DFT results

Within HSE06+D3, monoclinic C6H8O5 (space group P2/c) is found to have a volume of the unit cell of 626.9 Å³ and a number of atoms in the cell of 76.
orthorhombic CsPbBr3 (space group Pnma) was studied in PET-MAD-S 1.6 (machine-learned potential), where its cell volume (Z = 4) equals 769.4 Å³.
Within DFT (PBE), simple cubic Ge (space group Pm-3m) is found to have a volume of the conventional unit cell (1 atom) of 19.88 Å³.
Within DFT (r2SCAN), hexagonal Ba3Cu2Ga4 (space group P-6m2) is found to have a unit cell volume (Z = 2) of 493.6 Å³ and a volume per atom of 27.42 Å³.